{"compound": "Sr2PbO4", "space_group": "Pbam", "method": "Boltzmann equation in r2SCAN", "share of the lattice thermal conductivity that is tunnelling between modes in r2SCAN at 300 K [%]": 3.75, "ratio of the best direction's lattice thermal conductivity to the worst's at 300 K by the Boltzmann equation in r2SCAN": 1.50, "lattice thermal conductivity in its worst direction at 300 K by the Boltzmann equation in r2SCAN [W/(m K)]": 5.92, "mean width of the phonons, as a share of their frequency, in r2SCAN at 300 K [%]": 2.6, "mean lattice thermal conductivity at 300 K by the Boltzmann equation in r2SCAN [W/(m K)]": 6.93}
{"compound": "Ag2Ga2S3Se", "space_group": "C2", "method": "Boltzmann equation in r2SCAN", "share of the lattice thermal conductivity that is tunnelling between modes in r2SCAN at 300 K [%]": 14.7, "ratio of the best direction's lattice thermal conductivity to the worst's at 300 K by the Boltzmann equation in r2SCAN": 1.24, "lattice thermal conductivity in its worst direction at 300 K by the Boltzmann equation in r2SCAN [W/(m K)]": 0.70, "mean width of the phonons, as a share of their frequency, in r2SCAN at 300 K [%]": 3.9, "mean lattice thermal conductivity at 300 K by the Boltzmann equation in r2SCAN [W/(m K)]": 0.79}
{"compound": "Lu2O4Sr", "space_group": "Cmcm", "method": "Boltzmann equation in r2SCAN", "share of the lattice thermal conductivity that is tunnelling between modes in r2SCAN at 300 K [%]": 3.70, "ratio of the best direction's lattice thermal conductivity to the worst's at 300 K by the Boltzmann equation in r2SCAN": 1.96, "lattice thermal conductivity in its worst direction at 300 K by the Boltzmann equation in r2SCAN [W/(m K)]": 6.34, "mean width of the phonons, as a share of their frequency, in r2SCAN at 300 K [%]": 1.9, "mean lattice thermal conductivity at 300 K by the Boltzmann equation in r2SCAN [W/(m K)]": 8.91}